| Formula | Space group | Theory | Result |
|---|---|---|---|
| ZnZr2C | P6_3/mmc | r2SCAN | unit cell volume 136.7 Å³; number of atoms in the cell 8 |
| InCo3C | Pm-3m | PBEsol | volume of the unit cell 53.99 Å³; number of atoms in the cell 5 |
| Ba4Zr2SnPbO12 | I4/mmm | PBEsol | unit cell volume (Z = 2) 588.1 Å³; volume per atom 14.70 Å³ |
| La2U2O9 | P-3m1 | r2SCAN+U | cell volume (Z = 1) 197.3 Å³ |
| cubic Laves phase LuAl2 | Fd-3m | revPBE | unit cell volume 474.0 Å³; number of formula units Z 8 |
| SnInAu | C2/m | PBE | volume of the conventional unit cell (12 atoms) 297.8 Å³ |
| Sn2Au2Ba | P2_1/m | r2SCAN | volume of the conventional unit cell (10 atoms) 263.2 Å³ |
| CrBiSr2O5 | Ima2 | PBE+U | unit cell volume (Z = 4) 631.4 Å³ |
| NbRu2Al | P4/mmm | revPBE | unit-cell volume (4 atoms) 60.11 Å³ |
| Cu21Pt8Mg14Ba2 | P-3m1 | r2SCAN | volume of the conventional unit cell (45 atoms) 734.8 Å³ |
| bismuth pyrotitanate (Bi2Ti2O7) | Fd-3m | r2SCAN | unit cell volume (88 atoms) 1104 Å³; volume per atom 12.54 Å³ |
| BiNaCl6 | R-3 | vdW-DF3-opt2 | volume of the unit cell (hexagonal axes) 642.5 Å³; number of formula units Z 3 |